Crystal & Space group & Theory & Cell volume [Å³] & Number of formula units Z \\
\hline
tetragonal Cl4Cs2I2Te & I4/mmm & WC & 651.5 & 2 \\